Compound & Symmetry & Method & Result \\
\hline
(201)-oriented tetragonal Ti2NbSn surface & P42/mmc, no. 131 & r2SCAN meta-GGA & surface energy per unit area 1.79 J/m^2 \\
rhombohedral NaIF6 & R-3, no. 148 & r2SCAN+D3(BJ)-ATM & formation enthalpy -1.98 eV atom⁻¹ \\